Computed values

[DFT-PBEsol] BCr6SiSn in P-6, no. 174: unit cell volume = 106.4 Å³, number of formula units Z = 1